PdNi2Al (P4/mmm)
functional: rMS-RPBEl
unit cell volume: 48.98 Å³
number of formula units Z: 1
volume per atom: 12.24 Å³